compound, theory, remark, result
R-3m SnSb2Te4(0001)/P-3m1 Rb2PtC2(10-10) interface, r²SCAN+rVV10, -, work of interfacial separation 0.379 J/m2; shortest interfacial contact distance 3.62 Å; interface dipole barrier 2.62 eV
Pnma Co2Si(001)/R3m GeTe(11-20) interface, r²SCAN+rVV10, this method failed a lab check: work of separation, work of interfacial separation 2.37 J/m2